Simulation summary

[rev-vdW-DF2] lacunar spinel GaV₄Se₈ (F4̄3m): volume of the conventional unit cell = 1048 Å³, number of atoms in the cell = 52
[r²SCAN+rVV10] SrMo₆Se₆ (P1̄): volume of the conventional unit cell (26 atoms) = 585.3 Å³
[MACE-MPA-0 (machine-learned potential)] MoAs (molybdenum monoarsenide) (P6₃/mmc): volume of the conventional unit cell (Z = 4) = 128.1 Å³
[B3LYP] YAlO₃ (yttrium monoaluminate) (Pnma): volume of the conventional unit cell = 207.6 Å³, number of formula units Z = 4